CaPb$_{3}$ (#221), (100) surface by r²SCAN -> surface energy per unit area 0.49 J/m^2
YNiCuSi$_{2}$ (#119), (100) surface, 11.8 Å film by r²SCAN+rVV10 -> surface energy per unit area 2.09 J/m^2
SnIrS (P21/c), (001) surface, ending in S over Sn by r²SCAN -> surface energy per unit area 0.85 J/m^2
Fe$_{2}$Pd$_{6}$Cu (#69), (010) surface by r²SCAN -> surface energy per unit area 1.50 J/m^2
Bi$_{3}$Mn$_{2}$Sb$_{3}$O$_{14}$ (#166), (11-20) surface, outermost layer a half layer of Bi$_{2}$Sb$_{2}$, subsurface 2 O by r²SCAN+U -> surface energy per unit area 0.91 J/m^2
KMnTe$_{2}$ (#119), (100) surface, 6.4 Å film by GGA-PBEsol -> surface energy per unit area 0.45 J/m^2
ThFe$_{4}$Co (#187), (11-22) surface by r²SCAN -> surface energy per unit area 2.12 J/m^2
TaFeIr$_{2}$Al$_{2}$ (#164), (11-20) surface by r²SCAN -> surface energy per unit area 2.14 J/m^2